Simulation summary

Formula	Symmetry	Method	Result
Ba3PbCl8	No. 221	r²SCAN+rVV10	unit cell volume 374.2 Å³; number of formula units Z 1
L12 ScPt3	No. 221	HSE06+D3	unit cell volume 59.80 Å³; number of atoms in the cell 4; volume per atom 14.95 Å³